Computed values

Crystal; Symmetry; System; Functional; Result
Sm2DyErN4; P2/m; -; r²SCAN shifted to the HSE06 gap; "long-wavelength refractive index 3.30; electronic contribution to the dielectric constant 10.9; n(589 nm) 2.82; long-wavelength birefringence 0.024; birefringence at 589 nm 0.015; photon energy at which the direct absorption coefficient reaches 1 μm⁻¹ 0.96 eV"
NiPdSi2; P21/m; (011) surface, ending in 2 Si over NiPd; r2SCAN; E_surf 1.42 J m⁻²